{"formula": "Ca2Zn3In5", "sg": "Ibam", "xc": "DFT-r2SCAN", "formation enthalpy [eV per atom]": -0.3}
{"formula": "V4CrGa4", "sg": "I4/mmm", "xc": "DFT-r2SCAN", "formation enthalpy [eV per atom]": -0.2}
{"formula": "In5N2Sb3", "sg": "Immm", "xc": "DFT-PBEsol", "formation enthalpy [eV per atom]": 0.3}
{"formula": "Fe3Ru", "sg": "Pmmn", "xc": "DFT-r2SCAN", "formation enthalpy [eV per atom]": 0.1}
{"formula": "Cs2CdGe4", "sg": "Pmmn", "case": "no spin", "xc": "DFT-r2SCAN", "formation enthalpy [eV per atom]": -0.2}
{"formula": "Dy3Cu4Sn4", "sg": "Immm", "xc": "DFT-r2SCAN", "formation enthalpy [eV per atom]": -0.6}
{"formula": "CaHgO2", "sg": "P6_3/mmc", "xc": "MACE-MPA-0 (machine-learned potential)", "formation enthalpy [eV per atom]": -1.9}
{"formula": "Zn4Ga2MgAl", "sg": "C2/m", "case": "1 + 1 superlattice", "xc": "optB88-vdW", "remark": "doubtful: it includes the strain energy of another functional's geometry", "formation enthalpy [eV per atom]": 0.0}
{"formula": "ordered Mg0.5Zn0.5La", "sg": "Fm-3m", "xc": "DFT-r2SCAN", "formation enthalpy [eV per atom]": -0.2}
{"formula": "RbSr2Nb3O10", "sg": "P4/mmm", "xc": "DFT-r2SCAN", "formation enthalpy [eV per atom]": -3.1}
{"formula": "Sn4P5N3", "sg": "R3", "xc": "DFT-HSE06", "remark": "doubtful: it includes the strain energy of another functional's geometry", "formation enthalpy [eV per atom]": 0.3}
{"formula": "YInSTe", "sg": "R3m", "xc": "PET-MAD-S 1.6 (machine-learned potential)", "formation enthalpy [eV per atom]": -1.4}